First-principles data

1. Al2Ga2P3As [Pm]: PBEsol unit cell volume 167.1 Å³, number of formula units Z 1
2. Nd3Tm3AuBi2 [P-62m]: r²SCAN unit cell volume (9 atoms) 265.7 Å³, volume per atom 29.52 Å³
3. WAu7 [Im-3m]: PBE unit cell volume 282.7 Å³, number of formula units Z 2, volume per atom 17.67 Å³
4. Zr2TiSiO8 [Cmm2]: rigid-ion Morse (force field) unit cell volume (Z = 2) 265.3 Å³
5. ScTi4In5 [P4/mmm]: r2SCAN+D3(BJ) unit cell volume (Z = 1) 191.8 Å³
6. LiRu2B2 [P4/mbm]: r²SCAN unit cell volume 95.67 Å³, number of formula units Z 2
7. Na8Sr [I4/mmm]: r²SCAN unit cell volume (18 atoms) 725.4 Å³, volume per atom 40.30 Å³
8. HfTiN2 [P4/mmm]: PBEsol unit cell volume 41.88 Å³, number of formula units Z 1, volume per atom 10.47 Å³